First-principles data

With HSE06 + SOC, we obtain for conduction electrons in thallium tetrafluoroaluminate in C2/c a thermopower at 300 K for a doping level of 1e+18 cm⁻³ of -605 uV/K, a thermopower at 300 K for a doping level of 1e+19 cm⁻³ of -407 uV/K, a thermopower at 300 K for a doping level of 1e+20 cm⁻³ of -211 uV/K and a thermopower at 300 K for a doping level of 1e+21 cm⁻³ of -59 uV/K. With r2SCAN + SOC, we obtain for electrons in TmBi2O4Cl in P4/mmm a thermopower at 300 K for a doping level of 1e+18 cm⁻³ of -345 uV/K, a thermopower at 300 K for a doping level of 1e+19 cm⁻³ of -162 uV/K and a thermopower at 300 K for a doping level of 1e+20 cm⁻³ of -46 uV/K. With HSE06 + SOC, we obtain for conduction electrons in Bi3SbO7 in P-1 a thermopower at 300 K for a doping level of 1e+18 cm⁻³ of -548 uV/K, a thermopower at 300 K for a doping level of 1e+19 cm⁻³ of -351 uV/K, a thermopower at 300 K for a doping level of 1e+20 cm⁻³ of -168 uV/K and a thermopower at 300 K for a doping level of 1e+21 cm⁻³ of -46 uV/K. With r2SCAN + SOC, we obtain for p-type conduction in Ca6ZrO8 in Fm-3m (remark: The holes are so heavy that they may hop rather than move in bands, which the calculation assumes) a thermopower at 300 K for a doping level of 1e+18 cm⁻³ of 794 uV/K, a thermopower at 300 K for a doping level of 1e+19 cm⁻³ of 596 uV/K, a thermopower at 300 K for a doping level of 1e+20 cm⁻³ of 398 uV/K and a thermopower at 300 K for a doping level of 1e+21 cm⁻³ of 207 uV/K. With HSE06 + SOC, we obtain for p-type conduction in TlIn3S5 in C2/m a thermopower at 300 K for a doping level of 1e+18 cm⁻³ of 612 uV/K, a thermopower at 300 K for a doping level of 1e+19 cm⁻³ of 414 uV/K, a thermopower at 300 K for a doping level of 1e+20 cm⁻³ of 214 uV/K and a thermopower at 300 K for a doping level of 1e+21 cm⁻³ of 36 uV/K. With r2SCAN + SOC, we obtain for p-type conduction in wurtz-stannite Ag2CdSiS4 a thermopower at 300 K for a doping level of 1e+18 cm⁻³ of 517 uV/K, a thermopower at 300 K for a doping level of 1e+19 cm⁻³ of 322 uV/K, a thermopower at 300 K for a doping level of 1e+20 cm⁻³ of 146 uV/K and a thermopower at 300 K for a doping level of 1e+21 cm⁻³ of 55 uV/K. With r2SCAN + SOC, we obtain for p-type conduction in antimony telluride iodide in C2/m (remark: The undoped crystal's own electrons and holes change the coefficient by 10 μV/K or more up to 10¹⁹ per cm³ at 900 K, and the second set's often at heavier doping and lower temperature too. Those values hang on the gap, and on giving electrons and holes the same relaxation time. r2SCAN usually makes a gap too narrow. HSE06 gives these bands a gap of 1.04 eV) a thermopower at 300 K for a doping level of 1e+18 cm⁻³ of 542 uV/K, a thermopower at 300 K for a doping level of 1e+19 cm⁻³ of 346 uV/K, a thermopower at 300 K for a doping level of 1e+20 cm⁻³ of 169 uV/K and a thermopower at 300 K for a doping level of 1e+21 cm⁻³ of 62 uV/K. Calculations on conduction electrons in tetragonal yttrium oxide fluoride with r2SCAN + SOC yield a thermopower at 300 K for a doping level of 1e+18 cm⁻³ of -547 uV/K, a thermopower at 300 K for a doping level of 1e+19 cm⁻³ of -358 uV/K, a thermopower at 300 K for a doping level of 1e+20 cm⁻³ of -206 uV/K and a thermopower at 300 K for a doping level of 1e+21 cm⁻³ of -102 uV/K. Calculations on p-type conduction in monoclinic rubidium dihydrogen orthophosphate in P2_1/m with r2SCAN + SOC (remark: The holes are so heavy that they may hop rather than move in bands, which the calculation assumes) yield a thermopower at 300 K for a doping level of 1e+18 cm⁻³ of 707 uV/K, a thermopower at 300 K for a doping level of 1e+19 cm⁻³ of 509 uV/K, a thermopower at 300 K for a doping level of 1e+20 cm⁻³ of 313 uV/K and a thermopower at 300 K for a doping level of 1e+21 cm⁻³ of 129 uV/K. With r2SCAN + SOC, we obtain for p-type conduction in BiInSeS2 in P2_1/m (remark: The undoped crystal's own electrons and holes change the coefficient by 10 μV/K or more up to 10¹⁸ per cm³ at 900 K, and the second set's often at heavier doping and lower temperature too. Those values hang on the gap, and on giving electrons and holes the same relaxation time. r2SCAN usually makes a gap too narrow. HSE06 gives these bands a gap of 1.35 eV) a thermopower at 300 K for a doping level of 1e+18 cm⁻³ of 686 uV/K, a thermopower at 300 K for a doping level of 1e+19 cm⁻³ of 488 uV/K, a thermopower at 300 K for a doping level of 1e+20 cm⁻³ of 292 uV/K and a thermopower at 300 K for a doping level of 1e+21 cm⁻³ of 107 uV/K. Calculations on conduction electrons in indium(I) tetrafluoroborate in Pnma with HSE06 + SOC yield a thermopower at 300 K for a doping level of 1e+18 cm⁻³ of -522 uV/K, a thermopower at 300 K for a doping level of 1e+19 cm⁻³ of -326 uV/K, a thermopower at 300 K for a doping level of 1e+20 cm⁻³ of -145 uV/K and a thermopower at 300 K for a doping level of 1e+21 cm⁻³ of -48 uV/K. Calculations on holes in AlGeO3 in P-31m with HSE06 + SOC yield a thermopower at 300 K for a doping level of 1e+18 cm⁻³ of 478 uV/K, a thermopower at 300 K for a doping level of 1e+19 cm⁻³ of 284 uV/K, a thermopower at 300 K for a doping level of 1e+20 cm⁻³ of 117 uV/K and a thermopower at 300 K for a doping level of 1e+21 cm⁻³ of 51 uV/K. Calculations on electrons in wulfenite (PbMoO4) in I41/a with HSE06 + SOC yield a thermopower at 300 K for a doping level of 1e+18 cm⁻³ of -656 uV/K, a thermopower at 300 K for a doping level of 1e+19 cm⁻³ of -457 uV/K, a thermopower at 300 K for a doping level of 1e+20 cm⁻³ of -260 uV/K and a thermopower at 300 K for a doping level of 1e+21 cm⁻³ of -76 uV/K. With r2SCAN + SOC, we obtain for conduction electrons in Mg3MoO6 in R-3 a thermopower at 300 K for a doping level of 1e+18 cm⁻³ of -753 uV/K, a thermopower at 300 K for a doping level of 1e+19 cm⁻³ of -555 uV/K, a thermopower at 300 K for a doping level of 1e+20 cm⁻³ of -358 uV/K and a thermopower at 300 K for a doping level of 1e+21 cm⁻³ of -171 uV/K. With HSE06 + SOC, we obtain for conduction electrons in berlinite-type boron orthophosphate a thermopower at 300 K for a doping level of 1e+18 cm⁻³ of -415 uV/K, a thermopower at 300 K for a doping level of 1e+19 cm⁻³ of -223 uV/K and a thermopower at 300 K for a doping level of 1e+20 cm⁻³ of -74 uV/K. With r2SCAN + SOC, we obtain for conduction electrons in LiCa3SbO6 in R-3c a thermopower at 300 K for a doping level of 1e+18 cm⁻³ of -394 uV/K, a thermopower at 300 K for a doping level of 1e+19 cm⁻³ of -204 uV/K and a thermopower at 300 K for a doping level of 1e+20 cm⁻³ of -64 uV/K.